Computed values

Crystal	Symmetry	Case	Method	Remark	Result	measured
Cs₂LuInCl₆	R3̄	-	HSE	-	calculated bandgap 4.17 eV	-
ordered MoS₁.₅Se₀.₅	-	two-dimensional crystal, +1.5% uniaxial strain along a shortest lattice vector	SCAN	-	directional harmonic mean hole mass ⟨1/m_h*⟩⁻¹ 2.525 m_e	-
trigonal dititanium carbide	R3̄m	-	r²SCAN+rVV10	-	atomic volume 13.1 A^3/atom	-
nickel difluoride	R3̄m	-	r²SCAN+U	the magnetic order is undecided	net magnetic moment μ 0.67 μB per atom	-
PtRhSBr5	P-1	gap: HSE06, wavelength: 589, thickness: 500	an independent-particle absorption spectrum (r²SCAN+rVV10, shifted to HSE06's gap)	-	calculated blueshift of the optical absorption onset from the electronic band gap 0.17 eV; polarization-dependent absorption edge shift 0.15 eV; linear absorption coefficient at a wavelength of 589 nm 2.63 per μm; theoretical maximum solar cell efficiency for a film 500 nm thick 21.1 %; refractive index at a wavelength of 589 nm 3.42; birefringence at 589 nm 0.532	-
YGaN₂	P4̄m2	-	GW (G0W0 from PBE)	-	calculated minimum direct energy gap 2.331 eV	-
cubic titanium trialuminide	-	-	DFT-LDA	doubtful: it includes the strain energy of another functional's geometry	mixing energy relative to Al and Ti in the Fm3̄m structure -408.8 meV atom⁻¹	-
Ge₂SiH	P1	-	r²SCAN+rVV10, averaged at 300 K	-	mean hole effective mass m_h* 0.46 m_e	-
HfTa3Te	P4/nmm	-	r²SCAN+rVV10	-	net magnetic moment μ 0.00 μB per atom	-
Ba₂CaHg₂	I4/mmm	-	r²SCAN	-	flat-surface absorptance averaged over the solar spectrum 38 %; localized surface plasmon resonance quality factor −ε_1/ε_2 at 555 nm 0.70; R(555 nm) 59 %; daylight transmittance at a film thickness of 10 nm 40 %; reflectivity difference ΔR between polarisations at λ = 555 nm 2 points; intermediate-to-maximum principal plasma frequency ratio 1	-
TiSiC2	R3m	+2% biaxial strain in the (0001) plane, other dimensions held	PET-MAD-S 1.6+D3(BJ) (machine-learned potential)	-	lowest zone-center optical phonon frequency (negative if imaginary) 204.3 cm⁻¹	-
cubic aluminium arsenide	-	-0.5% uniaxial strain along [111]	GW (G0W0 from PBE)	-	calculated minimum direct energy gap 2.977 eV	unstrained AlAs (F-43m): smallest direct gap = 3.1 eV
ilmenite NiMnO₃	R3̄	-	PBE+U	-	E_form -1.54 eV per atom	-
CaRh₆P₄	P6̄m2	-	GGA-PBE	-	mass density 8.23 g/cc; E_hull (compound itself excluded from the hull) 25 meV atom⁻¹; cohesion energy 5.42 eV per atom; DOS(E_F) 0.51 per eV per atom	-
ilmenite cadmium metastannate	R3̄	-	PET-OMat-S (machine-learned potential)	-	κ_l,avg (300 K) 5.705 W/(m K); lattice contribution to the thermal conductivity normal to the c axis at 300 K 6.178 W/(m K); c-axis lattice thermal conductivity at 300 K 4.759 W/(m K); isotropic average of the lattice thermal conductivity tensor at 300 K in the absence of isotopic disorder 5.777 W/(m K)	-
LaCd₂SbO₆	R3̄	-	r²SCAN	-	E_form -2.03 eV per atom	-
Ba₃Sc₂WO₉	P3̄m1	gap: G0W0	the Bethe-Salpeter equation (on r²SCAN's bands, from G0W0's gap)	-	calculated energy of the lowest optically active exciton (with E_g from G0W0) 4.29 eV	-
ordered W₀.₆₂₅Mo₀.₃₇₅	R32	-	r²SCAN	-	E_form 0.10 eV per atom	-
BeZnS₂	P4̄m2	+1% uniaxial strain along [100]	GGA-PBE	-	atomic volume 17.3 A^3/atom	-
Mg₂ZnO₃	I4/mmm	+1.5% biaxial strain in the (001) plane	PBE+D3(BJ)	-	electron effective mass 0.29 m_e	-
ordered SnSb₀.₅As₀.₅	R3̄m	-	r²SCAN	-	logarithmic average phonon frequency ω_log in r2SCAN 11.6 meV; London magnetic penetration depth of the defect-free crystal from r2SCAN 30 nm; r2SCAN superconducting coherence length in the clean limit 780 nm; r2SCAN superconducting gap anisotropy on the Fermi surface 22 %; λ⟨ω²⟩ (r2SCAN) 88 meV²	-
Rb2HfS3	C2/m	-	GGA-PBE	-	atomic volume 35.2 A^3/atom	-
BAlSb₂	P4̄m2	-	GGA-PBEsol	-	lowest zone-center optical phonon frequency (negative if imaginary) 72.32 cm⁻¹	-
Cr₂TiNbO₈	Imm2	-	the learned potential PET-OMATPES, at its own relaxed structure and not DFT's	-	mean atomic volume of the MLFF-optimized structure 10.45 A^3/atom; E_f (MLIP energies, MLIP-relaxed geometries) -2.667 eV per atom; machine-learned force field energy above the hull of competing phases at MLFF-optimised geometries 29 meV atom⁻¹	-